Calculated properties

r2SCAN+rVV10 predicts that monoclinic CdAg₂SiTeS₃ (Cm, no. 8) has a volume of the unit cell of 379.8 Å³ and a number of atoms in the cell of 16.